{"compound": "LiCoPO4", "space_group": "Cmcm", "method": "r2SCAN+U", "E(lowest collinear) − E(spin spiral) [meV per magnetic atom]": 0.4, "twist rate of the spin spiral [° per nm]": 203, "spin-spiral period length 2π/q [angstrom]": 18, "canting angle from collinear alignment of the spin spiral's closest spins that rotate relative to each other [deg]": 58}